First-principles data

PBEsol run on RbI3 (rubidium triiodide) in Pnma, orthorhombic, Na-on-Rb substitution (Na(Rb)), 1 of 8 replaced finished: substitutional energy = 0.84 eV
r²SCAN+D3(BJ) run on 1T-titanium(IV) selenide in P-3m1, trigonal, Si-on-Ti substitution (Si(Ti)), 1 of 9 replaced finished: substitutional energy = 3.20 eV
MACE-MPA-0 (machine-learned potential) run on LaS2 in Pnma, O substituting for S (site 2 of 3), 1 in 32 finished: substitutional energy = -1.30 eV
PBEsol run on B2Ir2Sr in Fddd, orthorhombic, C-on-B substitution (C(B)), 1 of 12 replaced finished: substitutional energy = 1.53 eV
HSE06 run on Al3Cu2 in P-3m1, trigonal, Ir-on-Cu substitution (Ir(Cu)), 1 of 12 replaced (remark: doubtful) finished: substitutional energy = -3.04 eV
LDA run on AlSb3Zr5 in P63/mcm, hexagonal, Si-on-Al substitution (Si(Al)), 1 of 4 replaced (remark: doubtful: it includes the strain energy of another functional's geometry) finished: substitutional energy = -1.03 eV
r²SCAN+SOC run on Al5BN3As3 in P3m1, Se substituting for As (site 3 of 3), 1 in 12 finished: substitutional energy = -0.24 eV
PET-OMAD-S (machine-learned potential) run on AuGa7La2 in P-4m2, tetragonal, Ag-on-Au substitution (Ag(Au)), 1 of 4 replaced finished: substitutional energy = 0.59 eV
PBEsol run on CoFe in P-6m2, hexagonal, Al-on-Fe substitution (Al(Fe)), 1 of 18 replaced (remark: doubtful: it relaxed to a cell whose proportions differ from the given one's by over 8%) finished: substitutional energy = -1.48 eV
PBEsol run on W2Mo2STe7 in P3m1, Nb substituting for W (next to 6 Te), 1 in 6 (remark: doubtful: it includes the strain energy of another functional's geometry) finished: substitutional energy = -1.18 eV
r²SCAN+SOC run on Cu4In2MgTi in P4/mmm, tetragonal, Pd-on-Cu substitution (Pd(Cu)), 1 of 16 replaced (remark: doubtful: it includes the strain energy of another functional's geometry) finished: substitutional energy = -1.09 eV
r2SCAN run on Au4Ba8Rh in R-3m, rhombohedral, Pt-on-Au substitution (Pt(Au)) (site 1 of 2), 1 of 8 replaced finished: substitutional energy = 0.08 eV
HSE06 run on NaCu3V4O12 in Im-3, Ni substituting for Cu, 1 in 6 finished: substitutional energy = -5.13 eV
HSE06 run on Cu2HgS4Sn in I-42m, tetragonal, Al-on-Cu substitution (Al(Cu)), 1 of 8 replaced (remark: doubtful: it includes the strain energy of another functional's geometry) finished: substitutional energy = 0.67 eV
HSE06 run on Rh2Sn2Sr in Cmme, orthorhombic, In-on-Sn substitution (In(Sn)) (5-fold site), 1 of 12 replaced finished: substitutional energy = 0.47 eV
r²SCAN+rVV10 run on ordered Cd0.25Hg0.75Se in I-42m, tetragonal, I-on-Se substitution (I(Se)), 1 of 16 replaced (remark: doubtful: it includes the strain energy of another functional's geometry) finished: substitutional energy = 0.05 eV
r2SCAN run on YInO3 (yttrium indate) in P63cm, hexagonal, Sb-on-In substitution (Sb(In)), 1 of 6 replaced (remark: doubtful) finished: substitutional energy = 2.22 eV
WC run on Ba4Ge2O in P21/m, monoclinic, Pb-on-Ge substitution (Pb(Ge)) (site 1 of 2), 1 of 8 replaced (remark: doubtful: it includes the strain energy of another functional's geometry) finished: substitutional energy = 0.08 eV
vdW-DF-cx run on Ba2NbIrO6 in Fm-3m, La substituting for Ba, 1 in 6 (remark: doubtful: it includes the strain energy of another functional's geometry) finished: substitutional energy = 0.57 eV
r2SCAN run on CdPb5Se3Te3 in Pmm2, orthorhombic, Sb-on-Pb substitution (Sb(Pb)) (site 3 of 5), 1 of 10 replaced finished: substitutional energy = 1.47 eV
PBEsol run on LuVO4 (lutetium vanadate) in C2/c, monoclinic, Re-on-Lu substitution (Re(Lu)), 1 of 4 replaced (remark: doubtful) finished: substitutional energy = 8.94 eV
MACE-MPA-0 (machine-learned potential) run on beta-diarsenic tritelluride, Si-on-Te substitution (Si(Te)) (3-fold site), 1 of 21 replaced (remark: doubtful: it includes the strain energy of another functional's geometry) finished: substitutional energy = 1.22 eV
PBEsol run on monoclinic barium bismuth oxide in C2/m, monoclinic, Mo-on-Bi substitution (Mo(Bi)) (site 1 of 2), 1 of 6 replaced finished: substitutional energy = -4.42 eV
HSE06 run on CaAl2O4 (calcium monoaluminate) in P21/m, monoclinic, Sc-on-Ca substitution (Sc(Ca)), 1 of 4 replaced (remark: doubtful: it includes the strain energy of another functional's geometry) finished: substitutional energy = 1.28 eV